Computed values

- HfRu6Ga5 in Cmmm: r2SCAN 400–700 nm absorption cross section per volume of a sphere in water in the small-particle limit 12 μm²/μm³, 700–1350 nm absorption cross section per volume of a sphere in water in the small-particle limit 10 μm²/μm³
- Sr2RhSi in R3m: r²SCAN+rVV10 400–700 nm absorption cross section per volume of a sphere in water in the small-particle limit 38 μm²/μm³, 700–1350 nm absorption cross section per volume of a sphere in water in the small-particle limit 6.4 μm²/μm³
- IrZn2 in P4/mmm: r2SCAN 400–700 nm absorption cross section per volume of a sphere in water in the small-particle limit 39 μm²/μm³, 700–1350 nm absorption cross section per volume of a sphere in water in the small-particle limit 5.2 μm²/μm³
- La2MgAl in Fm-3m: r2SCAN 400–700 nm absorption cross section per volume of a sphere in water in the small-particle limit 14 μm²/μm³, 700–1350 nm absorption cross section per volume of a sphere in water in the small-particle limit 3.9 μm²/μm³
- Y3CuIn5 in P-62m: r2SCAN 400–700 nm absorption cross section per volume of a sphere in water in the small-particle limit 13 μm²/μm³, 700–1350 nm absorption cross section per volume of a sphere in water in the small-particle limit 5.7 μm²/μm³
- LaPt2GaSi in P4/nmm: r2SCAN 400–700 nm absorption cross section per volume of a sphere in water in the small-particle limit 23 μm²/μm³, 700–1350 nm absorption cross section per volume of a sphere in water in the small-particle limit 6.7 μm²/μm³
- YScRhZn in F-43m: r2SCAN 400–700 nm absorption cross section per volume of a sphere in water in the small-particle limit 21 μm²/μm³, 700–1350 nm absorption cross section per volume of a sphere in water in the small-particle limit 10 μm²/μm³
- Mg3CoAl3Ge2 in P-62m: r2SCAN 400–700 nm absorption cross section per volume of a sphere in water in the small-particle limit 7.6 μm²/μm³, 700–1350 nm absorption cross section per volume of a sphere in water in the small-particle limit 2.9 μm²/μm³
- Ca6ZnIn in I4/mmm: r2SCAN 400–700 nm absorption cross section per volume of a sphere in water in the small-particle limit 53 μm²/μm³, 700–1350 nm absorption cross section per volume of a sphere in water in the small-particle limit 4.6 μm²/μm³
- VCrFeAl in F-43m: r2SCAN 400–700 nm absorption cross section per volume of a sphere in water in the small-particle limit 9.1 μm²/μm³, 700–1350 nm absorption cross section per volume of a sphere in water in the small-particle limit 3.1 μm²/μm³
- VMoSi in P-62m: r2SCAN 400–700 nm absorption cross section per volume of a sphere in water in the small-particle limit 11 μm²/μm³, 700–1350 nm absorption cross section per volume of a sphere in water in the small-particle limit 3.1 μm²/μm³
- PdAg4Au4 in I4/mmm: r2SCAN 400–700 nm absorption cross section per volume of a sphere in water in the small-particle limit 30 μm²/μm³, 700–1350 nm absorption cross section per volume of a sphere in water in the small-particle limit 2.8 μm²/μm³